With r2SCAN, we obtain for LaPdZn3 (space group Cmcm, No. 63) a hyperbolic bandwidth of 0.00 eV and a mean imaginary part of the interband dielectric function from 800 to 2500 nm of 55.
Calculations on Sr2YSbO6 (space group R-3) with r2SCAN yield an effective mass of electrons of 0.44 m0.